Compound & Case & Theory & Volume that one added S atom takes up [Å³] & Change of the cell's net moment with one S atom added [μB] \\
\hline
anticotunnite Mg2Si & point defect S_i & r2SCAN meta-GGA & 20.8 & 0.00 \\